* ordered Hf0.5Zr0.5O2 in Cmmm: DFT (PBEsol) conventional cell volume (12 atoms) 150.4 Å³